Within r2SCAN, Ag2CuTaS4 (space group Pmn2_1) (at 300 K) is found to have an upper cut-off frequency enclosing 50% of the integrated spectral thermal conductivity κ(ω) for 100 nm grains of 25 cm^-1 and an upper cut-off frequency enclosing 90% of the integrated spectral thermal conductivity κ(ω) for 100 nm grains of 103 cm^-1.
CsScNpS5 (space group Cmcm) was studied in r2SCAN+rVV10, where its local magnetic moment on Np equals 2.94 Bohr magnetons.
Within r2SCAN, FePd (space group P4/nmm) is found to have a modulus of rigidity (G) of 50.2 GPa, a Young's modulus of 137 GPa, a Poisson coefficient of 0.37, a crystallographic density D_x of 9.82 g/cc, a bulk modulus of 172 GPa and a universal elastic anisotropy (A_U) of 2.7.
FeCo14Ni (space group Amm2) was studied in r2SCAN, where its saturation magnetisation μ_0M_s equals 1.94 T and its spin polarization at E_F equals -54 %.
Within r2SCAN+rVV10, C14H34N4O4 (space group P-1) is found to have a DOS effective mass m_d* of the conduction band of 3.6 m₀, an effective conduction band density of states (300 K) of 1.7e+20 per cm³, an energy separation to the next conduction band of 0.13 eV, an effective mass (holes) of 39 m₀, a hole density-of-states effective mass of 19 m₀ and an effective density of states at the valence band edge at 300 K of 2e+21 per cm³.
ScAu8Ga2 (space group P-1) was studied in r2SCAN, where its avg. Bader vol. (Sc) equals 10.3 Å3, its avg. Bader vol. (Au) equals 19.5 Å3 and its avg. Bader vol. (Ga) equals 12.6 Å3.
Ge3SeS2 (space group P2_1/m) was studied in r2SCAN+rVV10, where its average on-site force constant of Ge equals 90 N/m, its average on-site force constant of Se equals 104 N/m and its average on-site force constant of S equals 96 N/m.
CsGaAsH (space group P3m1) was studied in r2SCAN, where its formation energy per atom equals -0.5 eV atom⁻¹.